Calculated properties

Crystal & Symmetry & Functional & Result \\
\hline
LaFeGe2 & Cmmm & r2SCAN & number of electrons in occupied 4s states per Ge atom 1.4; occupied Ge 4s band center relative to the Fermi level -8.95 eV; number of electrons in occupied 4p states per Ge atom 2.9; occupied Ge 4p band center relative to the Fermi level -3.11 eV \\
Ag3In2(AsO4)3 & C2/c & r2SCAN & number of electrons in occupied 4d states per Ag atom 9.9; silver 4d band centre (filled states only, valence band top at zero) -1.63 eV; number of electrons in occupied 5s states per In atom 0.5; indium 5s band centre (filled states only, valence band top at zero) -7.11 eV; number of electrons in occupied 5p states per In atom 0.7; indium 5p band centre (filled states only, valence band top at zero) -5.46 eV \\
calcium dihydrogen diphosphate & C2/c & r2SCAN & number of electrons in occupied 1s states per H atom 0.4; hydrogen 1s band centre (filled states only, valence band top at zero) -7.17 eV; number of electrons in occupied 3p states per P atom 1.1; phosphorus 3p band centre (filled states only, valence band top at zero) -4.97 eV; number of electrons in occupied 2p states per O atom 5.1; oxygen 2p band centre (filled states only, valence band top at zero) -2.54 eV \\
C14H13N3O3S & P21 & r2SCAN+rVV10 & number of electrons in occupied 2p states per N atom 4.1; nitrogen 2p band centre (filled states only, valence band top at zero) -4.53 eV; number of electrons in occupied 3p states per S atom 1.7; sulfur 3p band centre (filled states only, valence band top at zero) -6.97 eV \\
NdCuSe2 & P2_1/c & r2SCAN & number of electrons in occupied 5d states per Nd atom 1.9; number of electrons in occupied 3d states per Cu atom 9.8; copper 3d band centre (filled states only, valence band top at zero) -2.10 eV; number of electrons in occupied 4p states per Se atom 4.7; selenium 4p band centre (filled states only, valence band top at zero) -3.03 eV \\
iron monosilicide & C2/m & r2SCAN & number of electrons in occupied 3d states per Fe atom 7.0; occupied Fe 3d band center relative to the Fermi level -2.25 eV; number of electrons in occupied 3p states per Si atom 2.9; occupied Si 3p band center relative to the Fermi level -5.05 eV \\
K2PdWS4 & Fddd & r2SCAN+rVV10 & number of electrons in occupied 3p states per K atom 6.0; potassium 3p band centre (filled states only, valence band top at zero) -14.39 eV; number of electrons in occupied 4d states per Pd atom 9.1; palladium 4d band centre (filled states only, valence band top at zero) -2.63 eV; number of electrons in occupied 5d states per W atom 4.8; number of electrons in occupied 3p states per S atom 4.6 \\
Ti4NbAu3 & P4/mmm & r2SCAN & number of electrons in occupied 3d states per Ti atom 2.9; occupied Ti 3d band center relative to the Fermi level -1.56 eV; number of electrons in occupied 4d states per Nb atom 4.6; occupied Nb 4d band center relative to the Fermi level -1.53 eV; number of electrons in occupied 5d states per Au atom 9.6; occupied Au 5d band center relative to the Fermi level -5.25 eV \\
platinum(IV) fluoride & Fdd2 & r2SCAN & number of electrons in occupied 5d states per Pt atom 7.4; platinum 5d band centre (filled states only, valence band top at zero) -3.49 eV; number of electrons in occupied 2p states per F atom 5.5; fluorine 2p band centre (filled states only, valence band top at zero) -3.79 eV \\
Sr4Rh2Ag & Cm & r2SCAN & number of electrons in occupied 4d states per Rh atom 8.9; occupied Rh 4d band center relative to the Fermi level -1.63 eV; number of electrons in occupied 4d states per Ag atom 9.9; occupied Ag 4d band center relative to the Fermi level -5.00 eV \\
InHfTe2 & P-3m1 & r2SCAN+rVV10 & number of electrons in occupied 5s states per In atom 1.8; occupied In 5s band center relative to the Fermi level -4.36 eV; number of electrons in occupied 5p states per In atom 1.2; number of electrons in occupied 5d states per Hf atom 3.0; number of electrons in occupied 5s states per Te atom 1.7; occupied Te 5s band center relative to the Fermi level -12.01 eV \\
BaRhGe2 & Cmcm & r2SCAN & number of electrons in occupied 4p states per Ge atom 3.0; occupied Ge 4p band center relative to the Fermi level -2.60 eV \\